r2SCAN+rVV10 predicts that the tetragonal LuPO4(100)/tetragonal MgF2(110) interface has an interfacial work of separation of 0.66 J/m², a closest atomic contact across the interface of 2.18 Å and an interface dipole potential of -0.97 eV.